- CuFeO3 [R-3, rhombohedral], start: r²SCAN: spin-polarised G0W0 from r2SCAN (with PBEsol+U's spin-orbit coupling added) energy separation between spin-up and spin-down conduction band minima from single-shot GW on r2SCAN with SOC 0.68 eV, r2SCAN+G0W0+SOC separation between the conduction band edge and the lowest unoccupied d state 0.00 eV